formula & space group & method & calculated energy gap [eV] \\
\hline
Sr₅Ga & P4/mmm & r2SCAN+D3(BJ) & 0.00 \\